Computed values

compound & space group & theory & remark & result \\
\hline
ZnGaON & Pmc21 & r2SCAN & signs depend on the cell's orientation & piezo constant e15 -0.26 C m⁻²; piezo constant e24 -0.44 C m⁻²; piezo constant e31 -0.40 C m⁻²; piezo constant e32 -0.42 C m⁻²; piezo constant e33 1.10 C m⁻² \\
Al17O21N3 & P1 & r2SCAN & signs depend on the cell's orientation & piezo constant e21 0.04 C m⁻²; piezo constant e22 -0.11 C m⁻²; piezo constant e23 0.04 C m⁻²; piezo constant e24 0.03 C m⁻²; piezo constant e25 0.00 C m⁻²; piezo constant e26 0.01 C m⁻² \\
SnHf3O8 & P2 & r2SCAN & signs depend on the cell's orientation & piezo constant e14 0.38 C m⁻²; piezo constant e16 0.25 C m⁻²; piezo constant e21 -0.08 C m⁻²; piezo constant e22 -0.12 C m⁻²; piezo constant e23 -0.11 C m⁻²; piezo constant e25 0.09 C m⁻² \\
VMnMgF6 & P4_2nm & r²SCAN+U and HSE06 & signs depend on the cell's orientation & piezo constant e15 0.02 C m⁻²; piezo constant e31 0.04 C m⁻²; piezo constant e33 -0.08 C m⁻² \\
SrSi7P10 & P1 & r2SCAN & signs depend on the cell's orientation & piezo constant e21 0.04 C m⁻²; piezo constant e22 0.31 C m⁻²; piezo constant e23 -0.04 C m⁻²; piezo constant e24 0.10 C m⁻²; piezo constant e25 -0.02 C m⁻²; piezo constant e26 0.24 C m⁻² \\
BaLa4Si3O13 & P63 & r2SCAN & signs depend on the cell's orientation & piezo constant e14 0.37 C m⁻²; piezo constant e15 0.27 C m⁻²; piezo constant e31 0.10 C m⁻²; piezo constant e33 -0.19 C m⁻² \\
ZnCu2SiS4 & Pc & r2SCAN & signs depend on the cell's orientation & piezo constant e11 -0.19 C m⁻²; piezo constant e12 0.13 C m⁻²; piezo constant e13 0.14 C m⁻²; piezo constant e15 0.00 C m⁻²; piezo constant e24 -0.02 C m⁻²; piezo constant e26 0.08 C m⁻² \\
Ge4Te3Se & R3m & r²SCAN+rVV10 and r²SCAN & signs depend on the cell's orientation & piezo constant e15 2.49 C m⁻²; piezo constant e22 1.01 C m⁻²; piezo constant e31 -0.33 C m⁻²; piezo constant e33 1.97 C m⁻² \\
InSrAsO & P6_3mc & r2SCAN & signs depend on the cell's orientation & piezo constant e15 0.46 C m⁻²; piezo constant e31 0.45 C m⁻²; piezo constant e33 -0.13 C m⁻² \\
InMnAgTe3 & Cm & r²SCAN+rVV10 and PBEsol+U & signs depend on the cell's orientation & piezo constant e11 -0.09 C m⁻²; piezo constant e12 0.00 C m⁻²; piezo constant e13 0.02 C m⁻²; piezo constant e15 0.06 C m⁻²; piezo constant e24 -0.02 C m⁻²; piezo constant e26 0.01 C m⁻² \\
C5H4MnN2O5 & P2_1 & r²SCAN+rVV10 and HSE06 & signs depend on the cell's orientation & piezo constant e14 -0.01 C m⁻²; piezo constant e16 0.04 C m⁻²; piezo constant e21 0.11 C m⁻²; piezo constant e22 0.17 C m⁻²; piezo constant e23 -0.08 C m⁻²; piezo constant e25 0.04 C m⁻² \\
NbO2F & Cc & r2SCAN & signs depend on the cell's orientation & piezo constant e31 -0.30 C m⁻²; piezo constant e32 0.33 C m⁻²; piezo constant e33 -1.34 C m⁻²; piezo constant e35 -1.15 C m⁻² \\
In2MgTe4 & P-42m & r²SCAN+rVV10 and r²SCAN & signs depend on the cell's orientation & piezo constant e14 0.15 C m⁻²; piezo constant e36 0.20 C m⁻² \\
Li2SiF6 & P321 & r2SCAN & signs depend on the cell's orientation & piezo constant e11 0.08 C m⁻²; piezo constant e14 0.09 C m⁻² \\
BaV3B4O12 & P1 & PBEsol+U & signs depend on the cell's orientation & piezo constant e31 0.03 C m⁻²; piezo constant e32 -0.30 C m⁻²; piezo constant e33 -0.83 C m⁻²; piezo constant e34 0.43 C m⁻²; piezo constant e35 -0.29 C m⁻²; piezo constant e36 -0.16 C m⁻² \\
AlLa3S6 & Cmc2_1 & r²SCAN+rVV10 and r²SCAN & signs depend on the cell's orientation & piezo constant e15 0.07 C m⁻²; piezo constant e24 -0.03 C m⁻²; piezo constant e31 -0.06 C m⁻²; piezo constant e32 -0.17 C m⁻²; piezo constant e33 -0.07 C m⁻² \\
Sr9As4S15 & R3m & r²SCAN+rVV10 and r²SCAN & signs depend on the cell's orientation & piezo constant e15 -0.11 C m⁻²; piezo constant e22 -0.08 C m⁻²; piezo constant e31 -0.05 C m⁻²; piezo constant e33 0.43 C m⁻² \\
Mn3SnO8 & P63mc & r²SCAN+U and HSE06 & signs depend on the cell's orientation & piezo constant e15 0.22 C m⁻²; piezo constant e31 0.32 C m⁻²; piezo constant e33 -0.19 C m⁻² \\
TaMnMg2O6 & P1 & r²SCAN+U and HSE06 & signs depend on the cell's orientation & piezo constant e21 -0.21 C m⁻²; piezo constant e22 -0.16 C m⁻²; piezo constant e23 -0.20 C m⁻²; piezo constant e24 -0.60 C m⁻²; piezo constant e25 -0.21 C m⁻²; piezo constant e26 0.10 C m⁻² \\
Mg2CuTeO6 & P1 & r²SCAN and HSE06 & signs depend on the cell's orientation & piezo constant e31 0.12 C m⁻²; piezo constant e32 0.51 C m⁻²; piezo constant e33 -0.31 C m⁻²; piezo constant e34 -0.67 C m⁻²; piezo constant e35 0.17 C m⁻²; piezo constant e36 -0.10 C m⁻² \\
Be2MgS3 & Cc & r2SCAN & signs depend on the cell's orientation & piezo constant e11 0.03 C m⁻²; piezo constant e12 -0.12 C m⁻²; piezo constant e13 0.05 C m⁻²; piezo constant e15 0.00 C m⁻²; piezo constant e24 -0.03 C m⁻²; piezo constant e26 -0.07 C m⁻² \\
NiP2O7 & P2_1 & r²SCAN+U & signs depend on the cell's orientation & piezo constant e34 0.36 C m⁻²; piezo constant e36 0.05 C m⁻² \\
NaCaSiO3(OH) & P21 & r2SCAN & signs depend on the cell's orientation & piezo constant e34 0.04 C m⁻²; piezo constant e36 0.09 C m⁻² \\
ZrSrGe2O7 & C2 & r2SCAN & signs depend on the cell's orientation & piezo constant e34 -0.78 C m⁻²; piezo constant e36 -0.05 C m⁻² \\